DFT results

ZnAuAgMgCa (C2221) by DFT (r2SCAN) → unit cell volume (Z = 4) 422.9 Å³